compound & space group & method & remark & result \\
\hline
anhydrous magnesium sulfate (MgSO4) & F-43m & PBE & - & total spin moment per formula unit 0.00 μB \\
Ti4Mo & Fmmm & r2SCAN & - & total spin moment per formula unit 0.00 μB \\
KMg3GeAs & P4/nmm & r2SCAN & - & magnetic moment per formula unit 0.00 μB \\
BaLu2ZnO5 & Pnma & HSE06 & - & total spin moment per formula unit 0.00 μB \\
Rb5Mo4AsO16 & P-1 & r2SCAN & - & magnetic moment 0.00 μB per formula unit \\
ZnBeTe2 & I-42d & r2SCAN & - & magnetic moment 0.00 μB per formula unit \\
Bi2RuVO6 & P4/mmm & r2SCAN & doubtful; another spin order may be lower & M_tot per f.u. 0.69 μB \\
Y2Ni2Cu & Immm & r2SCAN & - & total spin moment 0.00 μB/formula unit \\
LaPtGeSi2 & I4mm & r2SCAN & - & net magnetic moment 0.00 μB per formula unit \\
PrSeCl & P4/nmm & TASK & another spin order may be lower & total spin moment 2.00 μB per formula unit \\
CsCl-type ScMg & - & r2SCAN & the magnetic order is undecided & M_tot per f.u. 0.00 μB \\
FeVCl2F4 & P42nm & r²SCAN+U & - & magnetic moment 3.00 μB/formula unit \\
La2Ni4GeP3 & P4mm & r2SCAN & - & magnetic moment 0.00 μB/formula unit \\
Zn6Ga2Sb4Te5 & P21 & r²SCAN+rVV10 & - & total spin moment 0.00 μB per formula unit \\
In2Sn25S51 & P3 & HSE06+D3 & the magnetic order is undecided & total magnetic moment per formula unit 2.00 μB \\
Co2AgCu2 & R-3m & PBEsol & another spin order may be lower & M_tot per f.u. 3.16 μB \\